Computed values

SrCuTeF (space group P4/nmm, tetragonal), H interstitial defect, growth conditions giving the lowest defect formation energy
functional: r²SCAN with HSE06 band edges
formation energy with Fermi level in mid gap: 1.72 eV

BaBi2O4 (space group C2/m), Pb on Bi's site, site 4i at 0.1 0 0.81, in the growth that favours it most
functional: r²SCAN+rVV10 with HSE06 band edges
formation energy with Fermi level in mid gap: 0.47 eV

Ca3SeS2 (space group P-3m1), Ca vacancy, site 1a at 0 0 0, in the growth that favours it most
functional: r²SCAN with HSE06 band edges
formation energy with Fermi level in mid gap: 1.00 eV

Cu2Al2TeSe3 (space group C2, monoclinic), Cu-site vacancy, growth conditions giving the lowest defect formation energy
functional: r²SCAN with HSE06 band edges
formation energy with Fermi level in mid gap: -0.14 eV

Tb7RhI12 (space group R-3, rhombohedral), H interstitial defect, growth conditions giving the lowest defect formation energy
functional: r²SCAN+rVV10 with HSE06 band edges
remark: further charges may be stable
formation energy with Fermi level in mid gap: 0.52 eV

CuP2Se (space group Pbca), P vacancy, site 8c at 0.2 0.52 1.0, in the growth that favours it most
functional: r²SCAN+rVV10 with HSE06 band edges
remark: further charges may be stable
formation energy with Fermi level in mid gap: 1.69 eV

Ca3ZrSi2O9 (space group P21/c), La on Ca's site, site 4e at 0.12 0.17 0.09, in the growth that favours it most
functional: r²SCAN with HSE06 band edges
formation energy with Fermi level in mid gap: -0.79 eV

ZnTi(BO3)2 (space group P21/c, monoclinic), O-site vacancy, 4e site at (0.06, 0.67, 0.9), most favorable growth conditions for the defect
functional: r²SCAN with HSE06 band edges
remark: further charges may be stable
formation energy with Fermi level in mid gap: -0.24 eV

hexagonal indium(III) nitride, substitutional P impurity at the N site, Δμ from equilibrium with the host's decomposition products
functional: r²SCAN with HSE06 band edges
formation energy with Fermi level in mid gap: 1.78 eV

ZnGa4As4S (space group R3m, rhombohedral), S on the As site, 3a site, fractional coordinates 0, 0, 0.95, growth limit where the defect forms most readily
functional: r²SCAN with HSE06 band edges
formation energy with Fermi level in mid gap: 0.27 eV

AgHg2AlS4 (space group I-42m), Al on Hg's site, in the growth that favours it most
functional: r²SCAN with HSE06 band edges
formation energy with Fermi level in mid gap: -0.29 eV

SrAu2SnSe4 (space group I222, orthorhombic), Sn on the Sr site, growth conditions giving the lowest defect formation energy
functional: r²SCAN+rVV10 with HSE06 band edges
remark: further charges may be stable
formation energy with Fermi level in mid gap: 0.58 eV

Ba2CaTe3 (space group P-3m1, trigonal), substitutional La impurity at the Ca site, growth conditions giving the lowest defect formation energy
functional: r²SCAN+rVV10 with HSE06 band edges
formation energy with Fermi level in mid gap: -0.77 eV

GaAlTe3 (space group Cc, monoclinic), Ga-site vacancy, growth conditions giving the lowest defect formation energy
functional: r²SCAN+rVV10 with HSE06 band edges
formation energy with Fermi level in mid gap: 1.25 eV

tin monotelluride (space group Pnma, orthorhombic), H interstitial defect, growth conditions giving the lowest defect formation energy
functional: r²SCAN+rVV10 with HSE06 band edges
remark: further charges may be stable
formation energy with Fermi level in mid gap: 1.65 eV

Mg3HgO4 (space group Cmmm, orthorhombic), substitutional Li impurity at the Mg site, Wyckoff position 4f (0.25, 0.25, 0.5), chemical potentials set by the host's decomposition products
functional: r²SCAN with HSE06 band edges
remark: further charges may be stable
formation energy with Fermi level in mid gap: -0.23 eV